DFT results

According to r²SCAN, Ba3La2(CO3)5F2 (C2/m) has an energy above the hull (EAH) of 0.0 meV atom⁻¹, a cohesive energy Ec of 6.25 eV/atom and a mass density of 4.70 g/cm^3.